Compound; Symmetry; Case; Method; Remark; Result
(101̄0)-oriented Ag₃BaCd₂ surface; P6/mmm; -; r²SCAN; -; work function 2.59 eV
Al₆NiSi₄Y₂; R3̄m; -; r²SCAN; metallic, and in good metals electrons carry most of the heat; "bulk over shear modulus 1.56; longitudinal sound speed 6.99 km/s; transverse sound speed 4.11 km/s; mean sound speed 4.56 km/s; Debye temperature 510 K; minimum lattice thermal conductivity 1.2 W/(m K)"
B₃BaCsO₆; P321; oxygen monovacancy (V_O), site 6g at 0.09 0.5 0.7; r2SCAN with HSE06 band edges; further charges may be stable; "zero phonon line (hole capture at charge +1) 2.85 eV; relaxation energy (hole capture at charge +1) 2.25 eV; mean phonon energy (hole capture at charge +1) 90 meV; classical barrier to nonradiative capture (hole capture at charge +1) 0.04 eV"
O₇Tc₂Y₂; Fd3̄m; -; r²SCAN; -; "energy above hull 0.0 meV/atom; cohesive energy 6.44 eV/atom; density 6.04 g/cm³"
B₃Be₃F₄NaO₉Sr₃; R3m; -; r²SCAN; -; "energy above hull 44 meV/atom; cohesive energy 6.01 eV/atom; density 3.52 g/cm³"
Cu₂HfSeTe₂; C2/m; magnesium-for-copper substitution (Mg_Cu), site 4i at 0.05 0 0.16; r2SCAN with HSE06 band edges; -; "transition level above valence band (+1/0) 0.82 eV; transition level below conduction band (+1/0) 0.07 eV"
magnesium metatitanate; P1̄; at 300 K; r²SCAN; -; "median free path (heat carriers) 58 nm; median speed (heat carriers) 3.7 km/s; median lifetime (heat carriers) 14 ps"
CaPd₂Sr₄; Ima2; -; r²SCAN; -; volume 38.4 Å³ per atom
Ta2NbNi; P4/mmm; -; MACE-MPA-0 (machine-learned potential); -; lowest optical phonon at the zone centre (negative if imaginary) 81.60 cm⁻¹
LaP₂Pd₂; P4/nmm; -; r²SCAN; -; mean interband ε2 from 800 to 2500 nm 32
2H-tin(IV) sulfide; P3̄m1; carriers: holes; full matrix elements in PBEsol, on HSE06's bands; -; hole mobility from full matrix elements 11 cm²/(V s)
(101̄0)-oriented GeNi₂Y surface; P6₃/mmc; 3.5 Å film; HSEsol; doubtful: it includes the strain energy of another functional's geometry; surface energy 2.09 J/m²
ZrSiTe; P4/nmm; sheet, 2 layers; SevenNet-l3i5+D3(BJ) (machine-learned potential); -; cleavage energy 0.90 J/m²
ZnAlBTe4; I-4; -; GGA-PBEsol; -; calculated band gap 1.59 eV
film of LaH₂(111) on Sr₄As₂O(001); -; -; r2SCAN+rVV10; this method failed a lab check: work of separation; work of separation 0.59 J/m²
SrLaSbTe; R3m; La vacancy, in the growth that favours it most; r2SCAN+rVV10 with HSE06 band edges; further charges may be stable; "formation energy with Fermi level at valence band top (charge +3) 2.33 eV; formation energy with Fermi level at valence band top (charge +2) 2.27 eV; formation energy with Fermi level at valence band top (charge +1) 2.44 eV; formation energy with Fermi level at valence band top (charge -1) 3.76 eV; formation energy with Fermi level at valence band top (charge -2) 4.27 eV; formation energy with Fermi level at valence band top (charge -3) 4.82 eV"
CdMg₂S₃; Cc; -; a fit to the RPA's screening (on r2SCAN's bands); -; inverse range of the screening 1.21 Å⁻¹
Ni₃O₈Te; P2; -; r2SCAN+U; -; calculated band gap with spin-orbit coupling 0.00 eV
Co₄Nb₄Si₇; I4/mmm; -; r²SCAN; -; "mean Bader charge (Nb) 1.01 e; mean Bader charge (Co) -0.71 e; mean Bader charge (Si) -0.17 e"
AcZnSnH; P3m1; -; r²SCAN; -; "electrons per atom (filled shells, Ac 6d) 2.2; band centre from the valence band top (filled shells, Ac 6d) -3.16 eV; electrons per atom (filled shells, Ac 5f) 0.5; band centre from the valence band top (filled shells, Ac 5f) -3.00 eV; electrons per atom (filled shells, Zn 3d) 9.9; band centre from the valence band top (filled shells, Zn 3d) -7.76 eV"
GeNiSn₂Sr; I4mm; -; LDA; -; density of states within about 0.4 eV of the Fermi level 0.331 states/eV per atom
C₂H₁₂O₄S; P2₁/c; -; r2SCAN+rVV10; -; elastic constant (C46) 0.3 GPa
film of Zr(0001) on IrAs₃(110); -; -; r2SCAN+rVV10; -; "shortest distance across 2.60 Å; interface dipole -0.246 eV"
BaO₈TeV₂; P2₁/c; antimony-for-tellurium substitution (Sb_Te), in the growth that favours it most; r2SCAN with HSE06 band edges; further charges may be stable; formation energy with Fermi level in mid gap 0.67 eV
SrLaPd4In2; P-6m2; -; r²SCAN; -; "plasma energy 4.9 eV; root mean square Fermi speed 0.69 ×10⁶ m/s; states of both spins at Fermi level 0.45 per eV per atom; electron phonon coupling lambda 0.34; transport electron phonon coupling 0.35; phonon energy below which half of the transport coupling lies 8.8 meV"
BaSrMgAl; F-43m; -; r²SCAN; -; "colour CIELAB (L*) 84; colour CIELAB (a*) -5; colour CIELAB (b*) 2; colour CIELAB (C*) 5"
EuO₈Tc₂; P3̄m1; -; r2SCAN+rVV10; -; "sunlight absorbed by an opaque piece 83 %; daylight through a 10 nm film 88 %; width of hyperbolic range 0.00 eV; mean interband ε2 from 800 to 2500 nm 4.2"
AsInSe₃; Cmc2₁; interstitial hydrogen (Hᵢ); HSE; -; "transition level above valence band (+1/-1) 0.83 eV; transition level below conduction band (+1/-1) 0.39 eV"
Co₃Pt₁₂Zn; P4/mmm; -; r²SCAN; -; volume 14.6 Å³ per atom
FePt₄; I4/m; -; r²SCAN; -; "reflectance (450 nm) 67 %; reflectance (550 nm) 69 %; reflectance (633 nm) 70 %; reflectance (650 nm) 71 %"
(100)-oriented γ-cobalt metavanadate surface; -; terminated by 2 O over O, 2 V and 2 O, from the bulk band edges; HSE; -; surface electron affinity 6.00 eV
LiRu3O8; P21/c; -; r2SCAN shifted to the HSE06 gap; -; "calculated onset above band gap 0.14 eV; onset of direct absorption at 10 per μm 1.74 eV; direct absorption at 589 nm 36 per μm; efficiency of an ideal solar cell 0.5 μm thick by direct absorption 27.6 %"